Simulation summary

r2SCAN predicts that triclinic BiCuS (space group P1, no. 1) (at T = 300 K) has a lattice thermal conductivity of 0.91 W/(m K), an isotopically pure lattice thermal conductivity of 0.92 W/(m K), a lattice thermal conductivity in 100 nm grains of 0.83 W/(m K), a lattice thermal diffusivity of 0.56 mm²/s, an isochoric heat capacity of 1.64 MJ/(m³ K) and a heat capacity weighted anharmonic linewidth percent of frequency of 5.6.
r2SCAN+rVV10 predicts that tetragonal MgInAlTe4 (space group I-4, no. 82) (at T = 600 K) has a lattice thermal conductivity (a) of 1.6 W/(m K), a lattice thermal conductivity (b) of 1.6 W/(m K) and a lattice thermal conductivity (c) of 1.7 W/(m K).
r2SCAN+U gives orthorhombic BaCrF5 (space group P212121, no. 19) (at T = 300 K) a lattice thermal conductivity (a) of 1.3 W/(m K), a lattice thermal conductivity (b) of 1.3 W/(m K) and a lattice thermal conductivity (c) of 1.4 W/(m K).
r2SCAN+rVV10 gives TiO(IO3)2 (space group Cmc21) (at 300 K) a lattice thermal conductivity (a) of 2.5 W/(m K), a lattice thermal conductivity (b) of 3.4 W/(m K) and a lattice thermal conductivity (c) of 3.6 W/(m K).
r2SCAN gives monoclinic Yb2Si2O7 (space group C2/m, no. 12) (at T = 600 K) a lattice thermal conductivity of 3.7 W/(m K), an isotopically pure lattice thermal conductivity of 3.7 W/(m K), a lattice thermal conductivity in 100 nm grains of 2.8 W/(m K), a lattice thermal diffusivity of 1.3 mm²/s, an isochoric heat capacity of 2.90 MJ/(m³ K) and a heat capacity weighted anharmonic linewidth percent of frequency of 4.4.
r2SCAN gives omega-phase Ti (at T = 600 K) (remark: metallic, and in good metals electrons carry most of the heat; by r2SCAN, their part is 13 W/(m K) at 300 K; the lattice part leaves out scattering by electrons, so may be too high) a lattice thermal conductivity of 8.9 W/(m K), an isotopically pure lattice thermal conductivity of 9.3 W/(m K), a lattice thermal conductivity in 100 nm grains of 7.4 W/(m K), a lattice thermal diffusivity of 3.7 mm²/s, an isochoric heat capacity of 2.39 MJ/(m³ K) and a heat capacity weighted anharmonic linewidth percent of frequency of 2.3.
r2SCAN gives monoclinic SrTa2O6 (space group C2/m, no. 12) (at T = 600 K) a lattice thermal conductivity of 3.7 W/(m K), an isotopically pure lattice thermal conductivity of 3.7 W/(m K), a lattice thermal conductivity in 100 nm grains of 2.8 W/(m K), a lattice thermal diffusivity of 1.4 mm²/s, an isochoric heat capacity of 2.59 MJ/(m³ K) and a heat capacity weighted anharmonic linewidth percent of frequency of 3.9.
r2SCAN predicts that BaCu2O3 (space group Cmmm) (at 600 K) has a lattice thermal conductivity of 3.2 W/(m K), an isotopically pure lattice thermal conductivity of 3.2 W/(m K), a lattice thermal conductivity in 100 nm grains of 2.5 W/(m K), a lattice thermal diffusivity of 1.2 mm²/s, an isochoric heat capacity of 2.65 MJ/(m³ K) and a heat capacity weighted anharmonic linewidth percent of frequency of 6.2.
r2SCAN predicts that hexagonal Ba3AlN3 (space group P63/m, no. 176) (at T = 300 K) has a lattice thermal conductivity (a) of 1.9 W/(m K), a lattice thermal conductivity (b) of 1.9 W/(m K) and a lattice thermal conductivity (c) of 3.8 W/(m K).
r2SCAN gives cubic BaZn3Sn4O12 (space group Im-3, no. 204) (at T = 300 K) a lattice thermal conductivity of 6.2 W/(m K), an isotopically pure lattice thermal conductivity of 6.6 W/(m K), a lattice thermal conductivity in 100 nm grains of 4.5 W/(m K), a lattice thermal diffusivity of 2.2 mm²/s, an isochoric heat capacity of 2.77 MJ/(m³ K) and a heat capacity weighted anharmonic linewidth percent of frequency of 2.0.
r2SCAN+rVV10 predicts that trigonal Hf2SeS3 (space group P-3m1, no. 164) (at T = 300 K) has a lattice thermal conductivity (a) of 12 W/(m K), a lattice thermal conductivity (b) of 12 W/(m K) and a lattice thermal conductivity (c) of 2.7 W/(m K).
r2SCAN gives MgHfN2 (space group I41/amd) (at 300 K) a lattice thermal conductivity (a) of 16 W/(m K), a lattice thermal conductivity (b) of 16 W/(m K) and a lattice thermal conductivity (c) of 14 W/(m K).
r2SCAN+U gives inverse spinel CuCo2O4 (space group Imma, no. 74) (at T = 600 K) a lattice thermal conductivity of 18 W/(m K), an isotopically pure lattice thermal conductivity of 18 W/(m K), a lattice thermal conductivity in 100 nm grains of 10 W/(m K), a lattice thermal diffusivity of 4.6 mm²/s, an isochoric heat capacity of 3.89 MJ/(m³ K) and a heat capacity weighted anharmonic linewidth percent of frequency of 1.3.
r2SCAN+rVV10 predicts that hexagonal WMoTe2Se2 (space group P-6m2, no. 187) (at T = 600 K) has a lattice thermal conductivity (a) of 16 W/(m K), a lattice thermal conductivity (b) of 16 W/(m K) and a lattice thermal conductivity (c) of 0.84 W/(m K).
r2SCAN gives rhombohedral NaTbS2 (space group R-3m, no. 166) (at T = 300 K) a lattice thermal conductivity of 4.1 W/(m K), an isotopically pure lattice thermal conductivity of 4.1 W/(m K), a lattice thermal conductivity in 100 nm grains of 3.0 W/(m K), a lattice thermal diffusivity of 2.4 mm²/s, an isochoric heat capacity of 1.70 MJ/(m³ K) and a heat capacity weighted anharmonic linewidth percent of frequency of 2.1.
r2SCAN gives monoclinic Ba3Sr2Si2N6 (space group C2/c, no. 15) (at T = 300 K) a lattice thermal conductivity of 2.1 W/(m K), an isotopically pure lattice thermal conductivity of 2.1 W/(m K), a lattice thermal conductivity in 100 nm grains of 1.6 W/(m K), a lattice thermal diffusivity of 1.2 mm²/s, an isochoric heat capacity of 1.78 MJ/(m³ K) and a heat capacity weighted anharmonic linewidth percent of frequency of 1.8.
r2SCAN+U gives rhombohedral Co5RhO8 (space group R-3m, no. 166) (at T = 300 K) a lattice thermal conductivity (a) of 56 W/(m K), a lattice thermal conductivity (b) of 56 W/(m K) and a lattice thermal conductivity (c) of 68 W/(m K).
r2SCAN+U gives triclinic Ca2MgFe(CO3)4 (space group P-1, no. 2) (at T = 300 K) a lattice thermal conductivity (a) of 4.4 W/(m K), a lattice thermal conductivity (b) of 3.8 W/(m K) and a lattice thermal conductivity (c) of 3.8 W/(m K).
r2SCAN+rVV10 predicts that monoclinic AgS2 (space group C2/m, no. 12) (at T = 600 K) has a lattice thermal conductivity (a) of 0.97 W/(m K), a lattice thermal conductivity (b) of 2.9 W/(m K) and a lattice thermal conductivity (c) of 0.63 W/(m K).
r2SCAN predicts that tetragonal HfTiSnO6 (space group P42nm, no. 102) (at T = 300 K) has a lattice thermal conductivity (a) of 8.1 W/(m K), a lattice thermal conductivity (b) of 8.1 W/(m K) and a lattice thermal conductivity (c) of 8.2 W/(m K).
r2SCAN+rVV10 gives tetragonal MgBeTe2 (space group I-42d, no. 122) (at T = 300 K) a lattice thermal conductivity of 15 W/(m K), an isotopically pure lattice thermal conductivity of 17 W/(m K), a lattice thermal conductivity in 100 nm grains of 7.1 W/(m K), a lattice thermal diffusivity of 11 mm²/s, an isochoric heat capacity of 1.35 MJ/(m³ K) and a heat capacity weighted anharmonic linewidth percent of frequency of 0.48.
r2SCAN gives orthorhombic BaCaV2O7 (space group Pnma, no. 62) (at T = 300 K) a lattice thermal conductivity of 0.84 W/(m K), an isotopically pure lattice thermal conductivity of 0.85 W/(m K), a lattice thermal conductivity in 100 nm grains of 0.81 W/(m K), a lattice thermal diffusivity of 0.41 mm²/s, an isochoric heat capacity of 2.06 MJ/(m³ K) and a heat capacity weighted anharmonic linewidth percent of frequency of 6.4.
r2SCAN gives ν-SmBO3 (at T = 300 K) a lattice thermal conductivity of 3.1 W/(m K), an isotopically pure lattice thermal conductivity of 3.1 W/(m K), a lattice thermal conductivity in 100 nm grains of 2.5 W/(m K), a lattice thermal diffusivity of 1.3 mm²/s, an isochoric heat capacity of 2.32 MJ/(m³ K) and a heat capacity weighted anharmonic linewidth percent of frequency of 2.6.
r2SCAN+rVV10 predicts that rhombohedral MgGa2Te4 (space group R-3m, no. 166) (at T = 600 K) has a lattice thermal conductivity of 1.9 W/(m K), an isotopically pure lattice thermal conductivity of 2.0 W/(m K), a lattice thermal conductivity in 100 nm grains of 1.5 W/(m K), a lattice thermal diffusivity of 1.5 mm²/s, an isochoric heat capacity of 1.33 MJ/(m³ K) and a heat capacity weighted anharmonic linewidth percent of frequency of 3.9.